First-principles data

Ca₃RuInP₄ in P4/nmm, tetragonal by r2SCAN (remark: the magnetic order is undecided) → net spin moment 0.03 μB per atom
keatite (silicon(IV) oxide) in P4₃2₁2, tetragonal by PBE0 → net spin moment 0.00 μB per atom
LiGa₂Ge₂ in P3m1, trigonal by r2SCAN → net spin moment 0.00 μB per atom
MgScNb₂N₅ in P2/m, monoclinic by r2SCAN → net spin moment 0.00 μB per atom
Sc₂MgC in R3̄m, rhombohedral by r2SCAN → net spin moment 0.00 μB per atom
BaOsF6 in R-3 by r2SCAN → net spin moment 0.25 μB per atom
MnAgAu in I4mm, tetragonal by r2SCAN → net spin moment 1.41 μB per atom
Cu₃VO₆ in Cmc2₁, orthorhombic by r2SCAN → net spin moment 0.00 μB per atom
LaNbF₇ in P2₁/c, monoclinic by HSE06+D3 → net spin moment 0.00 μB per atom
MgAg2MnO4 in P2/m, -2.25% biaxial strain in the (001) plane by mBJ → net spin moment 0.38 μB per atom
CsNdO₂ in P6₃/mmc, hexagonal by r2SCAN (remark: 4f moments left out) → net spin moment 0.00 μB per atom
Ag₂HgGeSe₃S in Cm, monoclinic by r²SCAN+rVV10 → net spin moment 0.00 μB per atom